DFT results

r2SCAN+rVV10 predicts that AgPdSbSe3 in P212121 has a field gradient Vzz (Ag) of -6.08 ×10²¹ V/m², a field gradient's asymmetry (Ag) of 0.13, a field gradient Vzz (Sb) of -17.2 ×10²¹ V/m², a field gradient's asymmetry (Sb) of 0.50, a quadrupole coupling size (Sb) of 226 MHz and a highest NQR line (Sb) of 65.0 MHz. HSE predicts that thallium tribromide in C2/m has a calculated layer band gap of 2.88 eV. r²SCAN gives TiVMo2 in F-43m a permittivity at 633 nm (ε1) of 1.7 and a permittivity at 633 nm (ε2) of 27. r²SCAN predicts that BaRhBi2 in Cmcm has a volume of 30.2 Å³/atom. r2SCAN+rVV10 gives C16H16N2OS in P-1 a quadrupole coupling size (S) of 34.0 MHz and a highest NQR line (S) of 19.3 MHz. r²SCAN gives ordered Mg0.25Zn0.75Ag in Pmm2 a unscreened plasma energy of free electrons of 7.86 eV, a least unscreened plasma energy over polarisations of 7.45 eV, a lowest plasmon of 8.93 eV, a plasmonic quality −ε1/ε2 at 633 nm of 1.0, a sunlight absorbed by an opaque piece of 22 % and a daylight through a 10 nm film of 28 %. r2SCAN+rVV10 predicts that C4HN5 in P21/c has a bulk modulus of 17 GPa. r²SCAN predicts that TiSi3NbC5 in P3m1 (+0.5% uniaxial strain along [0001]) has a density of states within about 0.2 eV of the Fermi level of 0.291 states/eV per atom, an energy relative to the unstrained cell of 0.269 meV/atom and a uniaxial stress, positive in tension of 1.743 GPa.